First-principles data

| formula | space group | case | functional | remark | result |
|---|---|---|---|---|---|
| Al2FeTi | F-43m, cubic | at 300 K | DFT (r2SCAN) | - | frequency below which heat is carried in 100 nm grains (50%) 130 cm-1; frequency below which heat is carried in 100 nm grains (90%) 196 cm-1 |
| CuLi4NF2 | Immm, orthorhombic | - | DFT (LDA) | without LO-TO splitting | top optical phonon 1006 cm⁻¹ |
| Cu2BiO4 | Imma, orthorhombic | - | r2SCAN+U | - | volume 12.5 Å³ per atom |
| ZnSnAs2(100) on an AlP(100) substrate | - | - | r2SCAN+rVV10 with HSE06 band edges | - | valence offset (film less substrate) 1.32 eV; conduction offset (film less substrate) -0.305 eV |
| GdSrLiTe3 | Cmcm, orthorhombic | - | r2SCAN+rVV10 | - | nearest neighbours (Li–Te) 2.72 Å; nearest neighbours (Gd–Te) 3.11 Å; nearest neighbours (Sr–Te) 3.33 Å |
| Al2Rh3Nb | P4/mmm, tetragonal | - | DFT (r2SCAN) | - | states at the Fermi level per eV per atom of its element (Nb 4d) 0.77; states at the Fermi level per eV per atom of its element (Rh 4d) 0.26; states at the Fermi level per eV per atom of its element (Al 3p) 0.099 |
| Al3AuY3Ge2 | P-62m, hexagonal | - | DFT (PBEsol) | without LO-TO splitting | top optical phonon 308 cm⁻¹ |
| Al2MgBa6 | Immm, orthorhombic | - | DFT (r2SCAN) | - | states at the Fermi level per eV per atom of its element (Ba 5d) 0.62; states at the Fermi level per eV per atom of its element (Al 3p) 0.68 |
| tetragonal thallium monoselenide | I4/mcm, tetragonal | - | HSE06 with spin–orbit coupling | - | undoped conductivity over relaxation time (300 K) 0.00038 ×10¹⁸ per Ω m s; undoped conductivity over relaxation time (600 K) 0.070 ×10¹⁸ per Ω m s; undoped conductivity over relaxation time (900 K) 0.51 ×10¹⁸ per Ω m s |
| Nb2Ta2CN | P-3m1, trigonal | on the lattice of Ta2Mo2CN | DFT (r2SCAN) | - | density of states within about 0.2 eV of the Fermi level 0.350 states/eV per atom; Drude plasma energy (mean over directions) 5.274 eV; Drude plasma energy (in the basal plane) 5.033 eV; Drude plasma energy (along c) 5.725 eV; resistivity times mean free path, ρλ (mean over directions) 11.44 10⁻¹⁶ Ω m²; resistivity times mean free path, ρλ (in the basal plane) 12.08 10⁻¹⁶ Ω m² |
| BiGaZr5 | P2_1/m, monoclinic | - | DFT (r2SCAN) | the magnetic order is undecided | net moment 0.03 μB per atom |
| thallium cadmium chloride | Pnma, orthorhombic | n-type conduction | r2SCAN with spin–orbit coupling | - | highest power factor over relaxation time (300 K) 8.2 ×10¹⁰ W/(m K² s); highest power factor over relaxation time (600 K) 16 ×10¹⁰ W/(m K² s); highest power factor over relaxation time (900 K) 24 ×10¹⁰ W/(m K² s) |
| TlBe2BO3F2 | R32, rhombohedral | (01-12) facet, outermost layer F, subsurface Be, from the bulk band edges | hybrid DFT (HSE06) | - | surface ionization energy 6.75 eV |
| YScO3/LaAlxSc1−xO3 (x = 0.5) interface, coherently strained to (001)-oriented YScO3 | - | - | a dielectric-dependent hybrid with spin–orbit coupling | this method failed a lab check: barrier for electrons | electron barrier from the first layer into the second -0.410 eV |
| Ir2AuTe4 | Fd-3m, cubic | - | r2SCAN+rVV10 | - | elastic constant (C11) 138 GPa; elastic constant (C12) 79.8 GPa; elastic constant (C44) 26.3 GPa |
| t-sodium thioantimonate | - | - | hybrid DFT (HSE06) | - | energy of formation -0.86 eV per atom |
| PbFCl-type bismuth oxide bromide | - | - | HSE06+D3 | - | net moment 0.00 μB per atom |
| AlZr3 | Pm-3n, cubic | - | DFT (r2SCAN) | - | interband ε2 (0.5 eV) 114; interband ε2 (0.75 eV) 60; interband ε2 (1 eV) 49; interband ε2 (1.25 eV) 45; interband ε2 (1.5 eV) 28; interband ε2 (2 eV) 24 |
| ordered GaSb0.5P0.5 | I-42d, tetragonal | Sb interstitial (Sb(i)) | r2SCAN with HSE06 band edges | - | transition level above valence band (+1/0) 0.47 eV; transition level below conduction band (+1/0) 1.13 eV |
| chalcopyrite BeSiAs2 | - | at 600 K | DFT (r2SCAN) | - | median free path (heat carriers) 190 nm; median speed (heat carriers) 3.3 km/s; median lifetime (heat carriers) 49 ps |
| Ir(001)–LaAlO3(11−20) interface | - | - | r2SCAN+rVV10 | this method failed a lab check: a work of adhesion's change between two substrates | work of separation 1.77 J/m²; work of adhesion (at most twice the metal's surface energy) 1.77 J/m²; contact angle 120 degrees |
| PtV3Hf2 | R-3m, rhombohedral | - | DFT (r2SCAN) | - | shear modulus 82.5 GPa; Young's modulus 216 GPa; Poisson ratio 0.31; density 12 g/cm³; hydrostatic bulk modulus 187 GPa; universal anisotropy index 0.12 |
| ordered In0.5Al0.5S | I4/mcm, tetragonal | - | DFT (r2SCAN) | - | shear modulus 28.0 GPa; Young's modulus 68.3 GPa; Poisson ratio 0.22; density 3.75 g/cm³; hydrostatic bulk modulus 39.9 GPa; universal anisotropy index 0.73 |
| Ga6Ni5Co | Immm, orthorhombic | - | DFT (r2SCAN) | - | nearest neighbours (Ni–Ga) 2.48 Å; nearest neighbours (Co–Ga) 2.50 Å |
| CdI3 | C2, monoclinic | - | r2SCAN+rVV10 | - | energy above hull 34 meV/atom; cohesive energy 1.92 eV/atom; density 4.99 g/cm³; formation energy with spin-orbit coupling -0.488 eV/atom |
| Ru6MnMo | P-6m2, hexagonal | j: 0.95, double counting: fixed, bands: r2scan, kelvin: 600 | r2SCAN+DMFT at 600 K with J = 0.95 eV and a fixed double counting | - | magnetic ions' share of the states at the poorer edge of the gap by DMFT, taken as 0 if there is no gap or a wide band sets it 0.00 % |
| U2CrBa3O9 | Cm, monoclinic | - | r2SCAN+U | - | field gradient Vzz (Cr) 0.089 ×10²¹ V/m²; field gradient's asymmetry (Cr) 0.95; quadrupole coupling size (Cr) 0.324 MHz; highest NQR line (Cr) 0.184 MHz |
| AsTeS2 | P1, triclinic | - | hybrid DFT (HSE06) | - | computed band gap 2.26 eV |
| Au3AgTa4Zr4 | I4mm, tetragonal | - | EAM (force field) | doubtful: it relaxed to a cell whose proportions differ from the given one's by over 8% | lowest optical phonon at the zone centre (negative if imaginary) 44.68 cm⁻¹ |
| lithium triniobate | Cmcm, orthorhombic | Mg replacing Li (MgLi), in the growth that favours it most | r2SCAN with HSE06 band edges | further charges may be stable | formation energy with Fermi level at valence band top (charge +1) -2.71 eV |
| FeCoTe4 | P2/m, monoclinic | - | hybrid DFT (HSE06) | - | computed band gap 0.00 eV |
| FeGeS2 | Pnma, orthorhombic | - | r2SCAN+rVV10 | - | largest atomic moment 3.09 μB; magnetisation 0.00 T; lead of parallel spins over the best other order -126 meV per magnetic atom |